First-principles data

Calculations on V8Ru (I4/mmm) with DFT-r2SCAN yield a shear modulus of 45.2 GPa, a Young's modulus of 127 GPa, a ν of 0.40, a theoretical density of 7.12 g cm⁻³, a bulk modulus of 213 GPa and a universal anisotropy index A^U of 1.5.
With PET-MAD-S 1.6 (machine-learned potential), we obtain for NiAs-type BaO (P63/mmc) (-3% biaxial strain in the (10-10) plane, other dimensions held) an energy relative to the unstrained structure of 20.25 meV atom⁻¹ and a ⟨σ∥⟩ (tension positive) of -5.617 GPa.
With DFT-r2SCAN, we obtain for LaYAu4 (C2/m) an interband contribution to ε2 at 3 eV of 10 and an interband contribution to ε2 at 5 eV of 8.1.
With DFT-r2SCAN, we obtain for Nb3NiAl3Ge2 (P-62m) a Vzz at the Nb nucleus of -0.90 ×10²¹ V/m², a quadrupole asymmetry parameter for niobium of 0.27, a size of the Nb NMR quadrupolar coupling CQ of 7.00 MHz, a highest Nb NQR frequency of 1.16 MHz, a Vzz at the Ni nucleus of -0.39 ×10²¹ V/m² and a quadrupole asymmetry parameter for nickel of 0.00.
With DFT-r2SCAN, we obtain for LaC2IO6 (C2/c) an effective mass mn* for electrons 10° away from [101] of 3.0 mₑ, an effective mass mn* for electrons 3° away from [10−1] of 12 mₑ and an electron effective mass along the b axis of 13 mₑ.
With DFT-r2SCAN, we obtain for the 237Np Mössbauer spectrum of Rb2InNpCl6 (P21/c) a Np isomer shift relative to NpAl2 of 29 mm/s.
Calculations on GdErH2Br4 (P-6m2) with r2SCAN+rVV10 yield a number of electrons in occupied 5d states per Gd atom of 1.9, a number of electrons in occupied 4f states per Gd atom of 7.1, a centroid of the occupied Gd 4f PDOS (E_VBM = 0) of -3.74 eV, a number of electrons in occupied 5d states per Er atom of 1.9, a number of electrons in occupied 1s states per H atom of 1.2 and a centroid of the occupied H 1s PDOS (E_VBM = 0) of -2.31 eV.
Calculations on an As(i) center in h-BN (in the growth environment that most promotes this defect) with r2SCAN+rVV10 with HSE06 band edges yield a defect formation energy at mid-gap of 5.78 eV.